First-principles data

Within TM, hexagonal Zr3CoRuSn3 (P-62c) (remark: doubtful: it includes the strain energy of another functional's geometry) is found to have an excess enthalpy over a mechanical mixture of P-62m Zr3Co2Sn3 and P-62m Zr3Ru2Sn3 of 7.926 meV per atom.

orthorhombic Sr2SnN2 (Cmce) (600 K) was studied in DFT-r2SCAN, where its frequency at 50% cumulative lattice thermal conductivity for 100 nm grains equals 57 1/cm and its frequency at 90% cumulative lattice thermal conductivity for 100 nm grains equals 144 1/cm.

The (010) facet of monoclinic TaS4 (C2/c) (outermost layer S, subsurface 2 S) was studied in r2SCAN+rVV10, where its mean tensile surface stress (τ_11 + τ_22)/2 equals 0.1 N/m.

Within r2SCAN+U, Sc2GaTiO5 (P2/c) is found to have an E_form of -3.22 eV/atom.